Calculated properties

According to sX-LDA, CuGa2PS2 in I-4m2 (uniaxial [001] strain of +3%) has a calculated energy gap of 1.55 eV.

At the HSE06 level, Sr2Au2BiSb in P-6m2 shows a calculated energy gap of 0.00 eV.

At the PBE0-1/3 level, ordered Hg0.2Zn0.8S0.2Te0.8 in I-4 shows a calculated energy gap of 2.94 eV.

At the HSE06 level, AgZnF5 in C2/c shows a calculated energy gap of 1.48 eV.

According to BEEF-vdW, YLuInF7 in Amm2 (with the lattice vectors of LuScInF7) has a calculated energy gap of 3.97 eV.

At the PBEsol level, ordered Sc0.5Al0.5N in R-3m (under 4 GPa) shows a calculated energy gap of 0.66 eV.

At the HSE06 level, alluaudite-type AgNi3(HPO4)2(PO4) shows a calculated energy gap of 4.71 eV.

According to G0W0 with spin-orbit coupling, RbZnSb in P63/mmc has a calculated energy gap of 1.15 eV.

At the HSE06 level, EuGe(BO3)2 in R-3 shows a calculated energy gap of 2.43 eV.

According to HSE06, MgMo6Te6 in C2/m has a calculated energy gap of 0.00 eV.

At the r²SCAN level, LiLaNi2Pb2 in P-3m1 (spin-unpolarized) shows a calculated energy gap of 0.00 eV.

According to r2SCAN+rVV10, FeCo2Sn3As4 in C2/c (no spin) has a calculated energy gap of 0.00 eV.

In the lab, Mg3N2 (anti-bixbyite, Ia-3) shows a band gap of 2.8 eV. According to revPBE0, Mg3N2 in P63/mmc has a calculated energy gap of 3.23 eV.

At the HSE06 level, KSrScCl6 in P-31c shows a calculated energy gap of 5.76 eV.

At the GW (G0W0 from HSE06) level, MgAl2TiO6 in R3 shows a calculated energy gap of 6.49 eV.

According to HSE06, Si3C2Ge in I-4m2 (+3% biaxial strain in the (100) plane) has a calculated energy gap of 0.00 eV.